Calculated properties

formula & space group & theory & result \\
\hline
triclinic Ru$_{3}$Sr$_{2}$O$_{10}$ & P$\bar{1}$ & DFT (r2SCAN) & energy above hull 80 meV/atom; cohesive energy 5.04 eV/atom; density 5.33 g/cm³ \\
monoclinic AlAgLa & C2/m & DFT (r2SCAN) & interband ε2 (0.5 eV) 58; interband ε2 (0.75 eV) 32; interband ε2 (1 eV) 29; interband ε2 (1.25 eV) 26; interband ε2 (1.5 eV) 21; interband ε2 (2 eV) 19 \\